{"formula": "Hg2SnSe4", "sg": "I-4", "xc": "r2SCAN+rVV10", "constant-volume heat capacity at 50 K [J/(mol K)]": 84.7, "constant-volume heat capacity at 100 K [J/(mol K)]": 133.7, "constant-volume heat capacity at 200 K [J/(mol K)]": 161.7, "constant-volume heat capacity at 298 K [J/(mol K)]": 168.7, "constant-volume heat capacity at 600 K [J/(mol K)]": 172.9, "constant-volume heat capacity at 1000 K [J/(mol K)]": 174.3}
{"formula": "tetragonal La3Nb2N6", "sg": "No. 139", "xc": "r²SCAN", "constant-volume heat capacity at 50 K [J/(mol K)]": 51, "constant-volume heat capacity at 100 K [J/(mol K)]": 114, "constant-volume heat capacity at 200 K [J/(mol K)]": 188, "constant-volume heat capacity at 298 K [J/(mol K)]": 223, "constant-volume heat capacity at 600 K [J/(mol K)]": 258, "constant-volume heat capacity at 1000 K [J/(mol K)]": 268}
{"formula": "monoclinic CaYCuTe3", "sg": "No. 11", "xc": "r2SCAN+rVV10", "constant-volume heat capacity at 50 K [J/(mol K)]": 69.6, "constant-volume heat capacity at 100 K [J/(mol K)]": 117.6, "constant-volume heat capacity at 200 K [J/(mol K)]": 140.4, "constant-volume heat capacity at 298 K [J/(mol K)]": 145.2, "constant-volume heat capacity at 600 K [J/(mol K)]": 148.8, "constant-volume heat capacity at 1000 K [J/(mol K)]": 149.4}
{"formula": "hexagonal ThIrGa", "sg": "No. 189", "xc": "r²SCAN", "constant-volume heat capacity at 50 K [J/(mol K)]": 36.0, "constant-volume heat capacity at 100 K [J/(mol K)]": 59.7, "constant-volume heat capacity at 200 K [J/(mol K)]": 70.5, "constant-volume heat capacity at 298 K [J/(mol K)]": 72.9, "constant-volume heat capacity at 600 K [J/(mol K)]": 74.4, "constant-volume heat capacity at 1000 K [J/(mol K)]": 74.7}
{"formula": "K2CaZrSe4", "sg": "P2/m", "xc": "r2SCAN+rVV10", "constant-volume heat capacity at 50 K [J/(mol K)]": 72.0, "constant-volume heat capacity at 100 K [J/(mol K)]": 143.2, "constant-volume heat capacity at 200 K [J/(mol K)]": 182.4, "constant-volume heat capacity at 298 K [J/(mol K)]": 191.2, "constant-volume heat capacity at 600 K [J/(mol K)]": 197.6, "constant-volume heat capacity at 1000 K [J/(mol K)]": 199.2}
{"formula": "orthorhombic SrIn2Se4", "sg": "No. 66", "xc": "r2SCAN+rVV10", "constant-volume heat capacity at 50 K [J/(mol K)]": 76.3, "constant-volume heat capacity at 100 K [J/(mol K)]": 130.2, "constant-volume heat capacity at 200 K [J/(mol K)]": 161.0, "constant-volume heat capacity at 298 K [J/(mol K)]": 168.0, "constant-volume heat capacity at 600 K [J/(mol K)]": 172.9, "constant-volume heat capacity at 1000 K [J/(mol K)]": 174.3}
{"formula": "tetragonal BaZrO3", "sg": "No. 140", "xc": "r²SCAN", "constant-volume heat capacity at 50 K [J/(mol K)]": 24.5, "constant-volume heat capacity at 100 K [J/(mol K)]": 55.5, "constant-volume heat capacity at 200 K [J/(mol K)]": 89.0, "constant-volume heat capacity at 298 K [J/(mol K)]": 104.0, "constant-volume heat capacity at 600 K [J/(mol K)]": 118.5, "constant-volume heat capacity at 1000 K [J/(mol K)]": 122.5, "experiment": "BaZrO3 (Pm-3m): heat capacity 100.7 J/(mol K) (300 K)"}
{"formula": "trigonal CoN2F2", "sg": "No. 164", "xc": "r2SCAN+rVV10", "constant-volume heat capacity at 50 K [J/(mol K)]": 30.5, "constant-volume heat capacity at 100 K [J/(mol K)]": 61.5, "constant-volume heat capacity at 200 K [J/(mol K)]": 93.0, "constant-volume heat capacity at 298 K [J/(mol K)]": 104.5, "constant-volume heat capacity at 600 K [J/(mol K)]": 114.0, "constant-volume heat capacity at 1000 K [J/(mol K)]": 118.5}